| Formula | Space group | Functional | Result |
|---|---|---|---|
| GeLa₄Se₃ | I4/mmm, No. 139 | r²SCAN+rVV10 | unscreened plasma energy of free electrons 3.80 eV; least unscreened plasma energy over polarisations 3.54 eV; lowest plasmon 11.84 eV; sunlight absorbed by an opaque piece 61 %; daylight through a 10 nm film 54 %; width of hyperbolic range 0.00 eV |
| TiVAl | P63/mmc | DFT-r2SCAN | unscreened plasma energy of free electrons 1.05 eV; lowest plasmon 17.25 eV; sunlight absorbed by an opaque piece 45 %; daylight through a 10 nm film 16 %; width of hyperbolic range 0.00 eV; mean interband ε2 from 800 to 2500 nm 26 |
| Mg₃Pd₂Sc | Pmc2₁, No. 26 | DFT-r2SCAN | unscreened plasma energy of free electrons 4.40 eV; least unscreened plasma energy over polarisations 3.92 eV; lowest plasmon 10.85 eV; plasmonic quality −ε1/ε2 at 633 nm 0.79; sunlight absorbed by an opaque piece 30 %; daylight through a 10 nm film 31 % |
| AgLa₆Sn | I4/mmm, No. 139 | DFT-r2SCAN | unscreened plasma energy of free electrons 2.51 eV; least unscreened plasma energy over polarisations 2.30 eV; lowest plasmon 10.64 eV; plasmonic quality −ε1/ε2 at 633 nm 0.42; sunlight absorbed by an opaque piece 34 %; daylight through a 10 nm film 23 % |
| LaMgRu | Cmce, No. 64 | DFT-r2SCAN | unscreened plasma energy of free electrons 2.17 eV; least unscreened plasma energy over polarisations 1.83 eV; lowest plasmon 11.58 eV; sunlight absorbed by an opaque piece 50 %; daylight through a 10 nm film 23 %; width of hyperbolic range 0.00 eV |
| GaRu₂Sc₂ | P4/mbm, No. 127 | DFT-r2SCAN | unscreened plasma energy of free electrons 3.19 eV; least unscreened plasma energy over polarisations 2.34 eV; lowest plasmon 14.54 eV; sunlight absorbed by an opaque piece 43 %; daylight through a 10 nm film 18 %; width of hyperbolic range 0.00 eV |
| Co₄MgSc₅ | P4/mmm, No. 123 | DFT-r2SCAN | unscreened plasma energy of free electrons 3.80 eV; least unscreened plasma energy over polarisations 3.27 eV; lowest plasmon 13.23 eV; sunlight absorbed by an opaque piece 48 %; daylight through a 10 nm film 27 %; width of hyperbolic range 0.00 eV |
| Ti4SnC2Bi | P-6m2 | DFT-r2SCAN | unscreened plasma energy of free electrons 4.82 eV; least unscreened plasma energy over polarisations 1.98 eV; lowest plasmon 16.13 eV; sunlight absorbed by an opaque piece 43 %; daylight through a 10 nm film 28 %; width of hyperbolic range 0.00 eV |